First-principles data

Within r²SCAN+U, Ba4SrFeOs2O12 (No. 75) is found to have a mean atomic volume of 14.4 Å3/atom. La2Pd6AlB (R-3m) was studied in DFT (r2SCAN), where its L* (CIELAB colour) equals 75, its color coordinate a* equals -4, its colour coordinate b* equals 2 and its colour coordinate C* (CIELAB) equals 4. Within DFT (r2SCAN), OsTe2 (osmium ditelluride) (No. 205) is found to have an Os 5d orbital occupancy per atom of 7.3, a mean energy of the filled osmium 5d states measured from the Fermi level of -1.77 eV, a Te 5s orbital occupancy per atom of 1.8, a mean energy of the filled tellurium 5s states measured from the Fermi level of -11.72 eV, a Te 5p orbital occupancy per atom of 4.0 and a mean energy of the filled tellurium 5p states measured from the Fermi level of -3.70 eV. Ca2Rh3In (No. 166) was studied in DFT (r2SCAN), where its mean atoms-in-molecules (AIM) charge on Ca equals 1.33 e, its mean atoms-in-molecules (AIM) charge on Rh equals -0.92 e and its mean atoms-in-molecules (AIM) charge on In equals 0.10 e. Within DFT (r2SCAN), La3ScSi2 (No. 71) is found to have a ħω_p (intraband, unscreened) of 2.31 eV, a lowest principal unscreened plasma frequency of 1.78 eV, an energy of the lowest plasmon mode of 13.04 eV, a solar absorptance at zero transmittance of 48 %, a T_vis of a 10 nm film of 29 % and a width of the hyperbolic region of 0.00 eV. Within DFT (r2SCAN), LaAgOS (lanthanum silver oxysulfide) (No. 129) is found to have a one-dimensional rms displacement of Ag atoms at 298 K of 0.164 Å, a one-dimensional rms displacement of La atoms at 298 K of 0.077 Å, a one-dimensional rms displacement of O atoms at 298 K of 0.085 Å and a one-dimensional rms displacement of S atoms at 298 K of 0.100 Å. Within DFT (r2SCAN), Ba5Au2Ga (No. 140) is found to have a calculated band gap of 0.00 eV. Hf2Ti2PdCu (No. 65) (-2.4% biaxial strain in the (001) plane) was studied in CHGNet 0.3.0 (machine-learned potential) (remark: doubtful: it relaxed to a cell whose proportions differ from the given one's by over 8%), where its strain energy per atom equals 4.168 meV/atom and its avg. in-plane stress (+ = tension) equals -1.756 GPa. Within r²SCAN+U, Fe2OF3 (No. 38) is found to have a Weiss temperature of -678 K. The point defect Mg_{Ho} in PrHo3S6 (No. 11) (site 2e at 0.16 0.25 0.59, in the growth that favours it most) was studied in r²SCAN with HSE06 band edges (remark: further charges may be stable), where its E_f(q = +1, E_F = E_VBM) equals 0.96 eV and its E_f(q = -1, E_F = E_VBM) equals 1.31 eV. Within r²SCAN+SOC, ordered Ta0.75Nb1.25Mo (No. 139) is found to have a mean atomic volume of 17.1 Å3/atom. PtRh2Te2 (No. 72) was studied in DFT (r2SCAN), where its Fermi-level DOS including spin-orbit effects equals 0.32 per eV per atom. FeIn2O4 (No. 141) (at 300 K) was studied in r²SCAN+U, where its median free path ℓ of the phonons that carry heat equals 110 nm, its median speed of heat-carrying phonons equals 3.0 km s⁻¹ and its median relaxation time of heat-carrying phonons equals 29 ps. Within DFT (r2SCAN), Hf3NiBe2Al3 (P-62m) is found to have a N(E_F) of 0.30 per eV per atom. Within r²SCAN+rVV10 with HSE06 band edges, Pnma YF3(010) on Fm-3m GeTe(100) is found to have a valence band offset E_v(YF3) − E_v(GeTe) of -6.72 eV and a conduction band offset E_c(YF3) − E_c(GeTe) of 3.32 eV. NbBO4 (100) with a tetragonal hafnium oxide (101) overlayer was studied in r²SCAN+rVV10 with HSE06 band edges, where its valence band offset E_v(HfO2) − E_v(NbBO4) equals -0.33 eV and its conduction band offset E_c(HfO2) − E_c(NbBO4) equals 1.67 eV.